Q: What does r2SCAN give for Ru2AlSi [P4/mmm] (remark: doubtful: it includes the strain energy of another functional's geometry)?
A: The mixing energy relative to RuAl and RuSi in the Pm-3m structure is -73.11 meV/atom.

Q: What does WC give for AlRu₄Si₃ [Im-3m, #229] (remark: doubtful: it includes the strain energy of another functional's geometry)?
A: The mixing energy relative to RuAl and RuSi in the Pm-3m structure is -41.31 meV/atom.